Crystal  Space group  Case  Theory  Remark  Result
AgTa(AsO4)2  P-3m1  -  r²SCAN  -  electrons per atom (filled shells, Ag 4d) 10; band centre from the valence band top (filled shells, Ag 4d) -0.73 eV; electrons per atom (filled shells, Ta 5d) 2.4; band centre from the valence band top (filled shells, Ta 5d) -4.97 eV; electrons per atom (filled shells, As 4s) 0.5; band centre from the valence band top (filled shells, As 4s) -9.16 eV
BaSrTe2O6  R-3  -  r²SCAN  -  density 4.910 g/cm³; mean distance to the nearest neighbour 2.039 Å; lattice constant a 6.098 Å; lattice constant c 18.15 Å; mean distance from the Te site to its 3 nearest neighbours 1.876 Å
LiH3As2O7  C2/m  -  r²SCAN  -  electrons per atom (filled shells, H 1s) 0.3; band centre from the valence band top (filled shells, H 1s) -6.13 eV; electrons per atom (filled shells, As 4s) 0.6; band centre from the valence band top (filled shells, As 4s) -9.23 eV; electrons per atom (filled shells, As 4p) 1.2; band centre from the valence band top (filled shells, As 4p) -5.05 eV
Sc2MgHf  P4/mmm  -  r²SCAN  -  colour CIELAB (L*) 81; colour CIELAB (a*) -2; colour CIELAB (b*) 10; colour CIELAB (C*) 10
Li2PaCoH8  P2/m  -  r²SCAN  -  reflectance (450 nm) 18 %; reflectance (550 nm) 13 %; reflectance (633 nm) 11 %; reflectance (650 nm) 12 %
calcium selenite (CaSeO3)  P21  -  r²SCAN  -  elastic constant (C11) 17.6 GPa; elastic constant (C12) 14.7 GPa; elastic constant (C13) 12.5 GPa; elastic constant (C22) 92.0 GPa; elastic constant (C23) 16.4 GPa; elastic constant (C33) 58.7 GPa
YZrRhIr  P4mm  -  r²SCAN  -  theoretical band gap with spin-orbit coupling 0.00 eV
FeCuZn  I4mm  -  r²SCAN  -  magnetisation 0.86 T; spin polarisation at Fermi level -34 %
BiInOS2  P4/nmm  -  MACE-MPA-0+D3(BJ) (machine-learned potential)  -  shear modulus (Hill average) 17.10 GPa; Young's modulus (Hill average) 47.53 GPa; elastic constant C11 117.6 GPa; elastic constant C12 57.79 GPa; elastic constant C13 44.36 GPa; elastic constant C33 121.1 GPa
LaNiRh  P-6m2  -  r²SCAN  -  plasma frequency 2.10 eV; rms Fermi velocity 4.18 ×10⁵ m/s; resistivity times mean free path 49.5 ×10⁻¹⁶ Ω m²; lowest plasma frequency 2.00 eV; highest plasma frequency 2.28 eV; resistivity times mean free path along best axis 49.0 ×10⁻¹⁶ Ω m²
high-temperature tetragonal La2NiO4(0 0 1) surface  -  outermost layer O, subsurface La, from the bulk band edges  r2SCAN+U  -  surface ionization energy 3.94 eV
MgPt4Zn2Ge  P4/mmm  -  r²SCAN  -  electrons per atom (filled shells, Pt 5d) 9.2; band centre from the Fermi level (filled shells, Pt 5d) -3.93 eV; electrons per atom (filled shells, Zn 3d) 10; band centre from the Fermi level (filled shells, Zn 3d) -7.86 eV; electrons per atom (filled shells, Ge 4s) 1.5; band centre from the Fermi level (filled shells, Ge 4s) -9.90 eV
YGaAl2  P4/mmm  -  r2SCAN+rVV10  -  theoretical band gap 0.00 eV
WCoPt14  P4/mmm  -  r²SCAN  -  nearest neighbours (W–Pt) 2.72 Å; nearest neighbours (Co–Pt) 2.73 Å; nearest neighbours (Pt–Pt) 2.73 Å
amorphous Si65Ba35 oxynitride with 55% N  -  -  r2SCAN+rVV10  a learned potential made the glass  electronic dielectric constant 3.51; static dielectric constant 11.8
Li3CrCl6  R-3  -  r2SCAN+U  -  electrons per atom (filled shells, Cr 3d) 4.4; band centre from the valence band top (filled shells, Cr 3d) -1.86 eV; electrons per atom (filled shells, Cl 3p) 5.6; band centre from the valence band top (filled shells, Cl 3p) -1.61 eV
Ni4Pt3  R3  -  HSE06  -  theoretical band gap 0.00 eV
BaGa2Se4  I422  evaluated at temperature T = 300 K  r2SCAN+rVV10  -  median speed (heat carriers along the best direction) 1.7 km/s; median lifetime (heat carriers along the best direction) 11 ps
KNaEuNbO5  P4/nmm  evaluated at temperature T = 300 K  r²SCAN  -  cubic forces at classical thermal displacements percent of harmonic 16; four phonon percent of heat carrying phonons scattering 12; tunnelling percent of conductivity 12
monoclinic HfO2  P21/c  In on Hf's site next to Zr on Hf's site  PBE0  -  binding energy (positive if they attract) (In_Hf(0) + Zr_Hf(0) → In_Hf–Zr_Hf(0)) 0.01 eV; binding energy (positive if they attract) (In_Hf(-1) + Zr_Hf(0) → In_Hf–Zr_Hf(-1)) 0.02 eV
Mg3BiN  C2/m  -  r²SCAN  -  theoretical band gap with spin-orbit coupling 0.00 eV
BeSO4  I-4  -  PBEsol  -  lowest optical phonon at the zone centre (negative if imaginary) 170.5 cm⁻¹; mean lattice thermal conductivity at 300 K 14.52 W/(m K); lattice thermal conductivity across the c axis at 300 K 15.43 W/(m K); lattice thermal conductivity along the c axis at 300 K 12.69 W/(m K); mean lattice thermal conductivity at 300 K with a single isotope of each element 14.55 W/(m K)
amorphous Hf18.18Si18.18O45.45N18.18  -  electrons trapped by the film itself, averaged over sites  HSE06  this method failed its lab check in oxides; a learned potential made the glass  effective correlation energy U (charge -1) 0.36 eV
TiCr3C2Si2  P3m1  Ge_C (next to 3 Cr and 3 Ti), 1 of 8 replaced  PBEsol  -  density of states within about 0.4 eV of the Fermi level 0.809 states/eV per atom; net spin moment of the cell 0.000 μB; largest spin moment on one atom 0.000 μB
Cs3SiF7  P4/mbm  -  r²SCAN  -  electron density of states mass 0.45 m_e; effective density of conduction states at 300 K 7.6e+18 per cm³; distance to the next conduction band 0.67 eV; hole mass 2.8 m_e; hole density of states mass 16 m_e; effective density of valence states at 300 K 1.6e+21 per cm³
Zr6CoGa2  P-62m  -  r²SCAN  -  vibrational free energy (50 K) 26 meV/atom; vibrational free energy (100 K) 22 meV/atom; vibrational free energy (200 K) 1 meV/atom; vibrational free energy (298 K) -31 meV/atom; vibrational free energy (600 K) -173 meV/atom; vibrational free energy (1000 K) -421 meV/atom
double perovskite Ba2CaOsO6  -  -  r²SCAN  -  colour CIELAB (L*) 50; colour CIELAB (a*) -1; colour CIELAB (b*) -8; colour CIELAB (C*) 8
orthorhombic lanthanum tantalate  -  (100)-plane biaxial strain: -3%  PET-MAD-S 1.6 (machine-learned potential)  -  lowest optical phonon at the zone centre (negative if imaginary) -54.28 cm⁻¹
ZnCoPdO4  Imma  (101) surface, ending in Co over Zn, from the bulk band edges  r²SCAN  -  surface electron affinity 2.98 eV
Nb2Te2Se  C2/m  -  r²SCAN  -  states at Fermi level with spin-orbit coupling 0.31 per eV per atom
Ni2NbBO6  Pnma  -  r2SCAN+U  -  vibrational free energy (50 K) 84 meV/atom; vibrational free energy (100 K) 83 meV/atom; vibrational free energy (200 K) 77 meV/atom; vibrational free energy (298 K) 65 meV/atom; vibrational free energy (600 K) -5 meV/atom; vibrational free energy (1000 K) -151 meV/atom
Ca2MgIn6  P-3m1  -  r²SCAN  -  interband ε2 (0.5 eV) 129; interband ε2 (0.75 eV) 69; interband ε2 (1 eV) 44; interband ε2 (1.25 eV) 33; interband ε2 (1.5 eV) 24; interband ε2 (2 eV) 24